First-principles data

## α-aluminum(III) oxide, C–Zr complex (C_O–Zr_Al)
r²SCAN results
remark: C_O–Zr_Al(+5) may not be converged; C_O–Zr_Al(+4) may not be converged; the host may rearrange around C_O–Zr_Al(+4); the host may rearrange around C_O–Zr_Al(+5)
transition level above valence band (+5/+4): 0.19 eV

## C5H10 in P21/c
r2SCAN+rVV10 results
bulk modulus: 10 GPa